When Pd$_{5}$Ge [R32] is calculated with r2SCAN+SOC, the conventional cell volume (hexagonal axes) is 266.3 Å³ and the number of atoms in the cell is 18.